Simulation summary

MACE-MPA-0 (machine-learned potential) predicts that Pt3CuAl2 (#156) (in the unit cell of Ni3CuAl2) has a shear modulus (Hill average) of 132.9 GPa, a Young's modulus (Hill average) of 363.6 GPa, an elastic constant C11 of 670.2 GPa, an elastic constant C12 of 364.6 GPa, an elastic constant C13 of 338.3 GPa and an elastic constant C33 of 714.4 GPa. r²SCAN predicts that ordered LaHf0.5Zr0.5P2 (#10) (remark: metallic, and in good metals electrons carry most of the heat) has a bulk over shear modulus of 1.63, a longitudinal sound speed of 5.57 km/s, a transverse sound speed of 3.23 km/s, a mean sound speed of 3.59 km/s, a Debye temperature of 380 K and a minimum lattice thermal conductivity of 0.85 W/(m K). r²SCAN predicts that Sr2Li2SSeF2 (#99) (remark: doubtful) has a hole mass (harmonic mean over directions) of 0.892 m_e. HSE gives a defect pair of beryllium incorporated on the gallium sublattice and an arsenic vacancy in ZB GaAs (remark: the host may rearrange around Be_Ga–v_As(-2); shallow levels aren't counted) a lowest stable charge of -2 e. r²SCAN gives Ca2Al3 (Immm) a volume of 24.5 Å³ per atom. r²SCAN gives Sr3H5F (#63) a calculated band gap of 1.96 eV. r²SCAN+rVV10 with HSE06 band edges predicts that the 1L GeSe/Td-WTe2 interface (remark: this method failed a lab check: a barrier's change between two contacts, against spectra) has an electron barrier of 1.426 eV and a hole barrier of 0.444 eV. r²SCAN shifted to the HSE06 gap gives K3Cu3Th2S7 (#63) a calculated onset above band gap of 0.56 eV, an onset of direct absorption at 10 per μm of 3.66 eV, a direct absorption at 589 nm of 0.00 per μm and an efficiency of an ideal solar cell 0.5 μm thick by direct absorption of 6.9 %.